{"compound": "Fe4YLa3O12", "space_group": "Pm", "method": "r²SCAN+U", "bulk elastic modulus [GPa]": 180}
{"compound": "La6Sb2AsTe3", "space_group": "C2/m", "method": "r²SCAN+rVV10", "bulk elastic modulus [GPa]": 60}
{"compound": "RbMg4Bi3", "space_group": "P4/mmm", "method": "PBEsol", "bulk elastic modulus [GPa]": 22}
{"compound": "ZnCa2Ba", "space_group": "P4/mmm", "method": "HSE06", "bulk elastic modulus [GPa]": 16}